compound & symmetry & theory & result \\
\hline
intermetallic TiMnRhSn & F-43m, no. 216 & r2SCAN meta-GGA & unit cell volume 235.2 Å³; number of formula units Z 4; volume per atom 14.70 Å³ \\
Lu2NO & R-3m, no. 166 & r2SCAN meta-GGA & unit cell volume (hexagonal axes) 155.3 Å³; number of formula units Z 3 \\
intermetallic Co3Mn & Pm-3m, no. 221 & MEAM (force field) & unit cell volume 44.66 Å³; number of formula units Z 1 \\
AlBa2O3Br & P4/nmm, no. 129 & DFT (PBEsol) & unit cell volume 251.3 Å³; number of formula units Z 2; volume per atom 17.95 Å³ \\